Simulation summary

| Crystal | Space group | System | Method | Remark | Result |
|---|---|---|---|---|---|
| stannite-type Cu2ZnGeTe4 | - | conduction-band electrons | r²SCAN with spin–orbit coupling | The undoped crystal's own electrons and holes change the coefficient by 10 μV/K or more up to 10²⁰ per cm³ at 300 K, up to 10²⁰ at 600 K and up to 10²⁰ at 900 K, and the second set's often at heavier doping and lower temperature too. Those values hang on the overlap, and on giving electrons and holes the same relaxation time. r2SCAN can close a real gap. HSE06 gives these bands a gap of 0.22 eV | peak relaxation-time-normalized power factor at 300 K 3.1 ×10¹⁰ W/(m K² s); peak relaxation-time-normalized power factor at 600 K 12 ×10¹⁰ W/(m K² s); peak relaxation-time-normalized power factor at 900 K 19 ×10¹⁰ W/(m K² s) |
| rhombohedral NdOF | - | conduction-band electrons | r²SCAN with spin–orbit coupling | - | peak relaxation-time-normalized power factor at 300 K 18 ×10¹⁰ W/(m K² s); peak relaxation-time-normalized power factor at 600 K 32 ×10¹⁰ W/(m K² s); peak relaxation-time-normalized power factor at 900 K 43 ×10¹⁰ W/(m K² s) |
| vaterite-type YBO3 | C2/c | electrons | r²SCAN with spin–orbit coupling | - | peak relaxation-time-normalized power factor at 300 K 14 ×10¹⁰ W/(m K² s); peak relaxation-time-normalized power factor at 600 K 26 ×10¹⁰ W/(m K² s); peak relaxation-time-normalized power factor at 900 K 35 ×10¹⁰ W/(m K² s) |
| Y4Te2SeS4 | #12 | conduction-band electrons | HSE06 with spin–orbit coupling | - | peak relaxation-time-normalized power factor at 300 K 33 ×10¹⁰ W/(m K² s); peak relaxation-time-normalized power factor at 600 K 59 ×10¹⁰ W/(m K² s); peak relaxation-time-normalized power factor at 900 K 72 ×10¹⁰ W/(m K² s) |
| C8HCsN4O2 | #2 | conduction-band electrons | r²SCAN with spin–orbit coupling | The electrons are so heavy that they may hop rather than move in bands, which the calculation assumes | peak relaxation-time-normalized power factor at 300 K 2.5 ×10¹⁰ W/(m K² s); peak relaxation-time-normalized power factor at 600 K 2.7 ×10¹⁰ W/(m K² s); peak relaxation-time-normalized power factor at 900 K 2.4 ×10¹⁰ W/(m K² s) |
| BaMg2Al2N4 | #8 | holes | HSE06 with spin–orbit coupling | - | maximum S²σ/τ at 300 K for abs(S) ≥ 100 μV/K 10 ×10¹⁰ W/(m K² s) |
| BaMo4O8(PO4)2 | #121 | holes | HSE06 with spin–orbit coupling | - | peak relaxation-time-normalized power factor at 300 K 8.7 ×10¹⁰ W/(m K² s); peak relaxation-time-normalized power factor at 600 K 13 ×10¹⁰ W/(m K² s); peak relaxation-time-normalized power factor at 900 K 14 ×10¹⁰ W/(m K² s) |
| chalcopyrite LiGaTe2 | - | holes | r²SCAN with spin–orbit coupling | - | maximum S²σ/τ at 300 K for abs(S) ≥ 100 μV/K 5.3 ×10¹⁰ W/(m K² s) |
| K2AuP | #63 | conduction-band electrons | HSE06 with spin–orbit coupling | - | maximum S²σ/τ at 300 K for abs(S) ≥ 100 μV/K 3.6 ×10¹⁰ W/(m K² s); maximum S²σ/τ at 600 K for abs(S) ≥ 100 μV/K 11 ×10¹⁰ W/(m K² s); maximum S²σ/τ at 900 K for abs(S) ≥ 100 μV/K 27 ×10¹⁰ W/(m K² s) |
| ThNF | R-3m | electrons | HSE06 with spin–orbit coupling | - | peak relaxation-time-normalized power factor at 300 K 17 ×10¹⁰ W/(m K² s); peak relaxation-time-normalized power factor at 600 K 32 ×10¹⁰ W/(m K² s); peak relaxation-time-normalized power factor at 900 K 45 ×10¹⁰ W/(m K² s) |
| Ca5Al6O14 | #36 | conduction-band electrons | r²SCAN with spin–orbit coupling | - | peak relaxation-time-normalized power factor at 300 K 2.8 ×10¹⁰ W/(m K² s); peak relaxation-time-normalized power factor at 600 K 7.7 ×10¹⁰ W/(m K² s); peak relaxation-time-normalized power factor at 900 K 14 ×10¹⁰ W/(m K² s) |
| YGeF7 | P21 | electrons | HSE06 with spin–orbit coupling | - | peak relaxation-time-normalized power factor at 300 K 3.5 ×10¹⁰ W/(m K² s); peak relaxation-time-normalized power factor at 600 K 8.9 ×10¹⁰ W/(m K² s); peak relaxation-time-normalized power factor at 900 K 14 ×10¹⁰ W/(m K² s) |
| chalcopyrite CuGaSe2 | #122 | holes | HSE06 with spin–orbit coupling | - | peak relaxation-time-normalized power factor at 300 K 10 ×10¹⁰ W/(m K² s); peak relaxation-time-normalized power factor at 600 K 35 ×10¹⁰ W/(m K² s); peak relaxation-time-normalized power factor at 900 K 64 ×10¹⁰ W/(m K² s) |
| NdTe2 | #129 | conduction-band electrons | r²SCAN with spin–orbit coupling | The undoped crystal's own electrons and holes change the coefficient by 10 μV/K or more up to 10²⁰ per cm³ at 300 K, up to 10²¹ at 600 K and up to 10²¹ at 900 K, and the second set's often at heavier doping and lower temperature too. Those values, of which some even have their sign reversed, hang on the overlap, and on giving electrons and holes the same relaxation time. r2SCAN can close a real gap | peak relaxation-time-normalized power factor at 300 K 0.013 ×10¹⁰ W/(m K² s) |
| SrZnO2 | #62 | conduction-band electrons | HSE06 with spin–orbit coupling | - | peak relaxation-time-normalized power factor at 300 K 2.4 ×10¹⁰ W/(m K² s); peak relaxation-time-normalized power factor at 600 K 6.7 ×10¹⁰ W/(m K² s); peak relaxation-time-normalized power factor at 900 K 12 ×10¹⁰ W/(m K² s) |
| BaSr2Bi2 | #164 | conduction-band electrons | HSE06 with spin–orbit coupling | - | maximum S²σ/τ at 300 K for abs(S) ≥ 100 μV/K 8.8 ×10¹⁰ W/(m K² s) |